Calculated properties

With EAM (force field), we obtain for tetragonal Co₃Pt (I4/mmm, #139) a bulk modulus of 195 GPa.
Calculations on tetragonal BaYS₂F (P4/mmm, #123) with r2SCAN+rVV10 yield a bulk modulus of 69 GPa.
Calculations on hexagonal SrYSi₄N₇ (P6₃mc, #186) with r2SCAN yield a bulk modulus of 185 GPa.
With r2SCAN, we obtain for hexagonal Zr₃Ni₂In₃ (P-62m, #189) a bulk modulus of 120 GPa.